First-principles data

hexagonal MnPtGa [P-6m2]; r2SCAN; imaginary dielectric function ε2 (interband only) at 0.5 eV 11; imaginary dielectric function ε2 (interband only) at 0.75 eV 36; imaginary dielectric function ε2 (interband only) at 1 eV 24; imaginary dielectric function ε2 (interband only) at 1.25 eV 12; imaginary dielectric function ε2 (interband only) at 1.5 eV 11; imaginary dielectric function ε2 (interband only) at 2 eV 15
YMg30CoO32 [P4/mmm]; r2SCAN+U; μ0M 0.038 T
TiC(100)–Bi2Te3 monolayer interface; r2SCAN+rVV10 with HSE06 band edges (remark: this method failed a lab check: a barrier's change between two contacts, against spectra); hole injection barrier 1.09 eV
cubic WRuCo4 [F-43m]; HSE06; N(E) within ~0.2 eV of EF 0.345 states/eV per atom; near-EF spin polarization -74.79 %; maximum local spin moment 2.013 μB
hexagonal CaAs [P-62m], uniaxially strained by +1% along [0001]; PBEsol; N(E) within ~0.4 eV of EF 0.156 states/eV per atom; strain-induced change in total energy 0.716 meV atom⁻¹; uniaxial stress σ (positive in tension) 0.860 GPa
hexagonal Ba3InRuIrO9 [P6_3mc]; r2SCAN; Vzz(In) 1.01 ×10²¹ V/m²; quadrupole asymmetry parameter for indium 0.05; In quadrupolar coupling constant CQ (absolute value) 18.8 MHz; highest zero-field quadrupole resonance frequency of the In nuclei 3.13 MHz; Vzz(Ru) 2.43 ×10²¹ V/m²
hexagonal Fe2Ga2S5 [P6_3/mmc]; r2SCAN+rVV10; relaxation strain of the exfoliated layer 0.0 %; stacking period per layer in the parent crystal 14.78 Å; min. interlayer contact length 3.80 Å
Ti2Pd6Au [C2/m]; r2SCAN; Re εr at 633 nm wavelength 8.3; dielectric loss factor ε″ at 633 nm wavelength 34
C25H34O3 [P1]; r2SCAN+rVV10; C11 20.3 GPa; C12 5.2 GPa; C13 8.0 GPa; C22 20.8 GPa; C23 8.0 GPa; C33 22.7 GPa
cubic Ra2UZrO6 [Fm-3m]; r2SCAN+U; magnitude of the U spin magnetic moment with spin-orbit coupling 1.56 μB
monoclinic ZrTa3C4 [C2/m], uniaxially strained by +0.8% along [100]; PBEsol; N(E) within ~0.2 eV of EF 0.295 states/eV per atom; strain-induced change in total energy 0.990 meV atom⁻¹; uniaxial stress σ (positive in tension) 3.621 GPa
orthorhombic FeBiO4 [Cmmm]; r2SCAN; N(E) within ~0.4 eV of EF 0.123 states/eV per atom; near-EF spin polarization 64.48 %; maximum local spin moment 4.053 μB